DFT results

compound & symmetry & functional & remark & result \\
\hline
Sr2TaO3N & Cmcm & r2SCANh & - & cell volume V (Z = 4) 410.8 Å³ \\
aluminum indium phosphide (AlIn3P4) & P-43m & CHGNet 0.3.0 (machine-learned potential) & - & volume of the unit cell 195.9 Å³; number of formula units Z 1 \\
V-Fe compound V2Fe & Fddd & HSE03 & - & volume of the unit cell (24 atoms) 288.1 Å³ \\
Zn9O8(OH)F & P1 & HSE06+D3 & - & cell volume (40 atoms) 458.0 Å³ \\
Mo-Ni-Cu-Al compound MoNiCuAl & Pmmm & rSCAN & - & volume of the conventional unit cell 51.79 Å³; number of atoms in the cell 4; volume per atom 12.95 Å³ \\
cubic BaPbO3 & Pm-3m & SevenNet-l3i5 (machine-learned potential) & - & unit cell volume (Z = 1) 82.74 Å³ \\
TiOBr & Pmmn & r2SCAN+D4 & - & cell volume V (Z = 2) 113.2 Å³; volume per atom 18.86 Å³ \\
ordered Nb0.5Ta0.5C & P4/mmm & MACE-MPA-0 (machine-learned potential) & - & unit cell volume 45.24 Å³; number of atoms in the cell 4 \\
MgAlSiN3 & Cc & DFT-r2SCAN & - & volume of the conventional unit cell (Z = 4) 252.7 Å³ \\
manganese palladium carbide (Mn3PdC) & Pm-3m & MACE-MPA-0 (machine-learned potential) & not the ground state & cell volume 59.97 Å³; number of atoms in the cell 5 \\
Si3GeSn2 & Imm2 & DFT-PBE & - & unit cell volume (Z = 2) 309.9 Å³ \\
Y-Zr compound YZr3 & P63/mmc & DFT-r2SCAN & - & cell volume 203.0 Å³; number of formula units Z 2 \\
sodium barium platinum hydride (NaBaPtH3) & P63/mmc & DFT-r2SCAN & - & unit cell volume 196.7 Å³; number of atoms in the cell 12 \\
Cs-K-Ag-Bi compound CsK2Ag3Bi2 & R-3m & r2SCAN+rVV10 & - & unit cell volume (hexagonal axes) 787.7 Å³; number of formula units Z 3; volume per atom 32.82 Å³ \\
YSCl & Pmmn & rVV10 & - & volume of the unit cell (Z = 2) 160.1 Å³; volume per atom 26.68 Å³ \\
Si2GeC & Cm & PBE+D3 & - & conventional cell volume 243.7 Å³; number of atoms in the cell 16 \\
zirconium selenide (ZrSe2) & P-3m1 & DFT (LDA) & - & unit-cell volume (3 atoms) 72.11 Å³ \\
tantalum oxide (Ta2O5) & I4/mmm & DFT-PBE & - & unit cell volume (Z = 2) 269.6 Å³; volume per atom 19.26 Å³ \\
potassium sodium telluride (K2Na3Te3) & I4/m & r2SCAN+rVV10 & - & conventional cell volume 1010 Å³; number of formula units Z 4 \\
Ga5InP4Sb2 & P3m1 & MS1 & - & cell volume (Z = 1) 290.1 Å³ \\
zircon (ZrSiO4) & - & DFT-PBEsol & - & unit cell volume 261.6 Å³; number of atoms in the cell 24 \\
rubidium thallium sulfide (RbTlS) & P3m1 & SevenNet-0 (machine-learned potential) & - & conventional cell volume (Z = 1) 120.2 Å³ \\
Au-Zn compound AuZn3 & Pm-3m & AM05 & - & unit-cell volume 58.04 Å³; number of atoms in the cell 4 \\
chromium tin selenide (CrSnSe2) & Cmcm & r2SCAN+rVV10 & - & unit cell volume 407.7 Å³; number of formula units Z 4 \\